DFT results

Crystal & Symmetry & Functional & Result \\
\hline
NpBC & Cmcm & r2SCAN & unit cell volume 150.6 Å³; number of atoms in the cell 12; volume per atom 12.55 Å³ \\
MnF2 & Fd-3m & PBE & unit cell volume 772.6 Å³; number of atoms in the cell 24 \\
K$_{3}$O$_{3}$N & I4cm & r2SCAN & cell volume 531.2 Å³; number of formula units Z 4 \\
HfAuZn & P-62m & r2SCAN & volume of the unit cell (Z = 3) 159.8 Å³ \\
Sc4AuGa3 & P4/mmm & PBEsol & unit cell volume 148.1 Å³; number of atoms in the cell 8 \\
Sc2MnIr5B2 & P4/mbm & PBE & unit-cell volume (Z = 2) 271.2 Å³ \\
MoNbGe$_{2}$ & P3m1 & HSE06 & unit cell volume (8 atoms) 130.1 Å³ \\
HgPb$_{2}$Te$_{3}$ & P-3m1 & LDA & unit-cell volume 180.6 Å³; number of atoms in the cell 6 \\
HgAl2S4 & Fd-3m & MACE-MPA-0 (machine-learned potential) & conventional cell volume 1117 Å³; number of formula units Z 8 \\
ScY$_{4}$La$_{4}$ & I4/mmm & r2SCAN & unit cell volume 614.1 Å³; number of formula units Z 2 \\
Sc$_{3}$SeS$_{2}$ & Immm & SevenNet-0 (machine-learned potential) & cell volume (12 atoms) 225.3 Å³; volume per atom 18.78 Å³ \\
AlFeSrSe$_{4}$ & P4/nbm & rSCAN & volume of the conventional unit cell (14 atoms) 378.9 Å³; volume per atom 27.06 Å³ \\
InSc$_{2}$YN$_{4}$ & P2/m & PBEsol & cell volume V (8 atoms) 98.59 Å³; volume per atom 12.32 Å³ \\
Al$_{3}$GaN$_{4}$ & P-4m2 & r2SCAN & unit cell volume (8 atoms) 85.28 Å³ \\
orthorhombic barium disilicide & - & HSE06 & unit cell volume 698.2 Å³; number of atoms in the cell 24 \\
AcCuOTe & P4/nmm & LDA+U & unit cell volume (Z = 2) 164.0 Å³ \\